DFT results

compound	space group	theory	result
MgO₈P₂SrV	P1̄, #2	r2SCAN+U	free path beyond which half of the heat is carried at 300 K by the Boltzmann equation in r2SCAN+U 24.6 nm; share of the heat-carrying phonons' scattering that is by four-phonon collisions at 300 K by the Boltzmann equation in r2SCAN+U 10.9 %
BaO₈V₃	P2₁/m, #11	r2SCAN+U	free path beyond which half of the heat is carried at 300 K by the Boltzmann equation in r2SCAN+U 1.2 nm; share of the heat-carrying phonons' scattering that is by four-phonon collisions at 300 K by the Boltzmann equation in r2SCAN+U 25.9 %; rise in the lattice thermal conductivity in r2SCAN+U at 300 K with one isotope of each element 0.06 %
NiO₃Pt	C2/m, #12	r2SCAN+U	free path beyond which half of the heat is carried at 300 K by the Boltzmann equation in r2SCAN+U 87.8 nm; share of the heat-carrying phonons' scattering that is by four-phonon collisions at 300 K by the Boltzmann equation in r2SCAN+U 15.5 %